Computed values

| crystal | symmetry | case | theory | remark | result |
|---|---|---|---|---|---|
| P2Se3 | P-3m1 | - | MACE-MPA-0+D3(BJ) (machine-learned potential) | - | lowest optical phonon at the zone centre (negative if imaginary) 70.33 cm⁻¹ |
| MoSi2-type Au2Al | I4/mmm | -1% biaxial strain in the (001) plane | DFT (PBEsol) | - | lowest optical phonon at the zone centre (negative if imaginary) 91.05 cm⁻¹ |
| TaNbRu4Pt2 | I4/mmm | - | DFT (PBEsol) | - | lowest optical phonon at the zone centre (negative if imaginary) 86.39 cm⁻¹ |
| α-SrSi₂ | - | - | DFT-LDA | - | lowest optical phonon at the zone centre (negative if imaginary) 62.15 cm⁻¹ |
| CdSnO₃ | Cmcm, no. 63 | - | HISS | - | lowest optical phonon at the zone centre (negative if imaginary) 74.92 cm⁻¹ |
| CaRu₂Ge₂ | I4/mmm, no. 139 | - | MACE-MPA-0 (machine-learned potential) | - | lowest optical phonon at the zone centre (negative if imaginary) 106.5 cm⁻¹ |
| zinc-blende HgSe | F-43m | +2% biaxial strain in the (110) plane | r2SCAN meta-GGA | - | lowest optical phonon at the zone centre (negative if imaginary) 106.8 cm⁻¹ |
| Ti₃InB₄ | Pmmm, no. 47 | - | MACE-MPA-0 (machine-learned potential) | - | lowest optical phonon at the zone centre (negative if imaginary) 134.5 cm⁻¹ |
| ZnO | P3m1, no. 156 | -1.2% equibiaxial strain in (0001) | r2SCAN meta-GGA | - | lowest optical phonon at the zone centre (negative if imaginary) 54.67 cm⁻¹ |
| TiNiGe | Pnma, no. 62 | +0.75% equibiaxial strain in (001) | DFT (PBEsol) | - | lowest optical phonon at the zone centre (negative if imaginary) 109.2 cm⁻¹ |
| La₄Mg₃Ga | R3̄m, no. 166 | at a pressure of 3 GPa | HISS | - | lowest optical phonon at the zone centre (negative if imaginary) 68.38 cm⁻¹ |
| ordered HgS₀.₅Se₀.₅ | Pmm2, no. 25 | - | DFT (PBEsol) | metallic, and in good metals electrons carry most of the heat; the lattice part leaves out scattering by electrons, so may be too high | lowest optical phonon at the zone centre (negative if imaginary) 16.94 cm⁻¹; mean lattice thermal conductivity at 300 K 0.657 W/(m K); mean lattice thermal conductivity at 300 K with a single isotope of each element 0.659 W/(m K) |